Calculated properties

## C2CdO6Zn (space group R-3)
PBE+D3(BJ) results
unit cell volume (hexagonal axes): 317.3 Å³
number of formula units Z: 3
volume per atom: 10.58 Å³

## PtSSe5Sn2 (space group P3m1)
optB88-vdW results
unit cell volume: 222.6 Å³
number of atoms in the cell: 9
volume per atom: 24.73 Å³

## CoFeMnPt (space group P4mm)
PET-OMat-S (machine-learned potential) results
unit cell volume (4 atoms): 52.91 Å³

## AgCa4Cu3 (space group Pmm2)
r²SCAN results
unit cell volume: 195.7 Å³
number of formula units Z: 1

## Ir10TaW (space group C2/m)
r²SCAN results
unit cell volume: 348.9 Å³
number of atoms in the cell: 24

## HfTi3As2P2 (space group P3m1)
GGA-PBEsol results
unit cell volume: 131.1 Å³
number of formula units Z: 1

## BiSnTe3 (space group R-3)
PBEsol+D3(BJ) results
unit cell volume (hexagonal axes, 30 atoms): 964.3 Å³
volume per atom: 32.14 Å³

## V6Al2C (space group Immm)
GGA-PBEsol results
unit cell volume: 230.0 Å³
number of atoms in the cell: 18

## Ga2Te3 (space group Imm2)
DFT-LDA results
unit cell volume (Z = 2): 294.3 Å³
volume per atom: 29.43 Å³

## rock-salt GeSe (space group Fm-3m)
revPBE results
unit cell volume: 193.5 Å³
number of formula units Z: 4
volume per atom: 24.19 Å³

## Au2Ga4Sc3 (space group C2/m)
GGA-PBEsol results
unit cell volume: 318.7 Å³
number of atoms in the cell: 18

## GdGeKS4 (space group P2_1)
r²SCAN results
unit cell volume: 362.7 Å³
number of atoms in the cell: 14

## B2Fe5Sn (space group I4/mcm)
PET-OMat-S (machine-learned potential) results
unit cell volume: 365.3 Å³
number of atoms in the cell: 32

## HfO2 (space group P4_2/nmc)
r²SCAN results
unit cell volume (6 atoms): 66.56 Å³
volume per atom: 11.09 Å³

## AgS2 (space group Cc)
PET-OMat-S (machine-learned potential) results
unit cell volume (24 atoms): 541.0 Å³

## CoNiO3 (space group P-1)
r2SCAN+U results
unit cell volume (10 atoms): 91.40 Å³
volume per atom: 9.140 Å³

## In3GaP2Sb2 (space group Pmm2)
vdW-DF-C09 results
unit cell volume: 231.2 Å³
number of formula units Z: 1
volume per atom: 28.90 Å³

## CdS (space group P6_3mc)
PET-OMat-S+D3(BJ) (machine-learned potential) results
unit cell volume: 201.6 Å³
number of formula units Z: 4

## In6SrY5 (space group Immm)
r²SCAN results
unit cell volume (24 atoms): 656.6 Å³
volume per atom: 27.36 Å³

## Sb2OSSe (space group C2/m)
r2SCAN+D3(BJ)-ATM results
unit cell volume: 460.1 Å³
number of atoms in the cell: 20

## Ga2In4P3Sb3 (space group Cm)
MACE-MPA-0 (machine-learned potential) results
unit cell volume (24 atoms): 691.5 Å³

## AsIn3P2 (space group P3m1)
GGA-PBE results
unit cell volume: 164.9 Å³
number of formula units Z: 1

## LuIrZnGe (space group F-43m)
r²SCAN results
unit cell volume: 266.9 Å³
number of formula units Z: 4

## CoHf3In (space group P2_1/m)
r²SCAN results
unit cell volume: 198.5 Å³
number of formula units Z: 2

## La2P4Zn (space group P2_1)
HSE results
unit cell volume: 311.5 Å³
number of atoms in the cell: 14

## LuZnF5 (space group I-4)
r²SCAN results
unit cell volume: 223.0 Å³
number of formula units Z: 2
volume per atom: 15.93 Å³

## Bi4GeTe7 (space group P-3m1)
rev-vdW-DF2 results
unit cell volume: 400.2 Å³
number of atoms in the cell: 12

## CuLiMgSe4Sn (space group I-4)
r2SCAN50 results
unit cell volume: 390.9 Å³
number of formula units Z: 2
volume per atom: 24.43 Å³

## Ba2CaRuS6 (space group I4/m)
mBEEF results
unit cell volume: 487.9 Å³
number of formula units Z: 2
volume per atom: 24.40 Å³

## NbTa4 (space group R-3m)
GGA-PBEsol results
unit cell volume (hexagonal axes): 264.4 Å³
number of atoms in the cell: 15

## BaLaO8P2 (space group P-3m1)
GGA-PBEsol results
unit cell volume (12 atoms): 202.7 Å³

## C2H6Br5SeTa (space group Cmc2_1)
r2SCAN+rVV10+SOC results
unit cell volume (60 atoms): 1175 Å³
volume per atom: 19.58 Å³